Calculated properties

PBEsol gives AgH2Pd2 (I4/mmm, no. 139) a magnetic moment of 0.00 μB/atom.
r²SCAN predicts that O6RhSc3 (R-3, no. 148) has a magnetic moment of 0.00 μB/atom.
r²SCAN predicts that O3RbTc (Pm-3m, no. 221) has a magnetic moment of 0.00 μB/atom.
r²SCAN+rVV10 predicts that CuTe2Zr (P3m1, no. 156) has a magnetic moment of 0.18 μB/atom.
r²SCAN gives BaNi2Sb2 (C2/m) a magnetic moment of 0.00 μB/atom.
r²SCAN gives Ga3P2Si5 (R-3m, no. 166) a magnetic moment of 0.00 μB/atom.
r²SCAN predicts that Hf2KN3 (I4/mmm, no. 139) has a magnetic moment of 0.00 μB/atom.
r²SCAN+U gives Mn11O24Si (P2, no. 3) a magnetic moment of 0.00 μB/atom.
r²SCAN gives Ba5Nb8O18 (P4/mmm, no. 123) a magnetic moment of 0.00 μB/atom.
rev-vdW-DF2 gives CaCuI (P-3m1, no. 164) a magnetic moment of 0.00 μB/atom.
PBE gives AlB2-type B2Mg a magnetic moment of 0.00 μB/atom.
r²SCAN predicts that CsHfO5Ta (C2/m, no. 12) has a magnetic moment of 0.00 μB/atom.
HSE06 predicts that F6Li5Na (P-3m1, no. 164) has a magnetic moment of 0.00 μB/atom.
r²SCAN+rVV10 gives TaTe4Ti (P2/c, no. 13) a magnetic moment of 0.00 μB/atom.
r²SCAN+rVV10 predicts that Be2MgSe3 (Cmc21, no. 36) has a magnetic moment of 0.00 μB/atom.
r²SCAN+D4 predicts that AgHgNO3 (Cm, no. 8) has a magnetic moment of 0.00 μB/atom.